Simulation summary

With r²SCAN, we obtain for GdP5 (P21/m) a total magnetic moment of 0.00 μB per formula unit.